crystal  space group  method  partial DOS of Pd 4d states at E_F per eV and Pd atom  partial DOS of Cu 3d states at E_F per eV and Cu atom  partial DOS of Au 5d states at E_F per eV and Au atom
Pd7Cu4Au  P-3m1  r2SCAN meta-GGA  0.79  0.36  0.36